First-principles data

AgAlTe₂ (space group #122) | r2SCAN with the gap of HSE06, with independent particles | k_film(193 nm) 2.16 | refractive index n of the film at 193 nm 1.74